Q: What does PBEsol+DMFT give for Al1 Co8 Ga1 La2 (No. 71)?
A: The electronic specific heat coefficient is 221.5 mJ/(mol K²).

Q: What does r2SCAN, harmonic, at constant volume give for B1 Be1 Mo2 (No. 38) (element: Mo)?
A: The harmonic heat capacity C_V at 298 K (r2SCAN) is 72.0 J/(mol K).

Task: estimate the PBEsol+DMFT result for Hf1 Ni2 Pt4 Zr1 (No. 139).
Answer: electronic specific heat coefficient 4.856 mJ/(mol K²)

Task: estimate the r²SCAN result for Co1 Pt1 V2 (No. 123).
Answer: energy above the ground-state hull 63 meV per atom, atomization energy per atom 5.29 eV per atom, DOS at E_F 0.80 per eV per atom, unenhanced Sommerfeld coefficient γ 7.52 mJ/(mol K²), crystallographic density D_x 11.47 g/cc and formation energy with SOC -0.358 eV per atom